Computed values

| compound | symmetry | theory | remark | result |
|---|---|---|---|---|
| VFe2Pd2Pt4 | Cm | PBEsol | doubtful | volume of the unit cell (Z = 2) 249.8 Å³; volume per atom 13.88 Å³ |
| InNbTa | I4mm, #107 | PET-OMAD-S (machine-learned potential) | - | volume of the unit cell 112.8 Å³; number of atoms in the cell 6 |
| ordered HgS₀.₂₅Se₀.₇₅ | Pmm2, #25 | HSE06 | - | volume of the unit cell 228.6 Å³; number of atoms in the cell 8 |
| AgWNbTi | Pmmm, #47 | MACE-MPA-0 (machine-learned potential) | - | volume of the unit cell 66.93 Å³; number of atoms in the cell 4 |